{"formula": "Ba2AlUO6 (barium aluminum uranium oxide)", "sg": "Fm-3m", "xc": "r2SCAN+U", "conduction-band density-of-states effective mass [m_e]": 9.6, "effective density of states in the conduction band at 300 K [cm^-3]": 7.5e+20, "energy difference from the first conduction band to the next with the same spin [eV]": 0.06, "m*_DOS,h [m_e]": 34, "hole effective density of states (Nv) at 300 K [cm^-3]": 5.1e+21, "VB1–VB2 splitting in the spin channel of the VBM [eV]": 0.94}
{"formula": "Ce2SF4", "sg": "R-3m", "xc": "r2SCAN+U", "conduction-band density-of-states effective mass [m_e]": 23, "effective density of states in the conduction band at 300 K [cm^-3]": 2.7e+21, "energy difference from the first conduction band to the next with the same spin [eV]": 0.01, "separation between E_c↑ and E_c↓ [eV]": 0.73, "m*_DOS,h [m_e]": 33, "hole effective density of states (Nv) at 300 K [cm^-3]": 4.7e+21}
{"formula": "BaIn2Se4 (barium indium selenide)", "sg": "Fddd", "xc": "r2SCAN+rVV10", "conduction-band density-of-states effective mass [m_e]": 0.26, "effective density of states in the conduction band at 300 K [cm^-3]": 3.4e+18, "energy difference between the first and second conduction bands [eV]": 0.38, "effective mass of a hole (m*_h) [m_e]": 1.3, "m*_DOS,h [m_e]": 2.7, "hole effective density of states (Nv) at 300 K [cm^-3]": 1.1e+20}
{"formula": "Rb2NpBr2Cl4", "sg": "I4/mmm", "xc": "r2SCAN+rVV10", "conduction-band density-of-states effective mass [m_e]": 22, "effective density of states in the conduction band at 300 K [cm^-3]": 2.6e+21, "energy difference from the first conduction band to the next with the same spin [eV]": 0.00, "effective mass of a hole (m*_h) [m_e]": 40, "m*_DOS,h [m_e]": 22, "hole effective density of states (Nv) at 300 K [cm^-3]": 2.6e+21}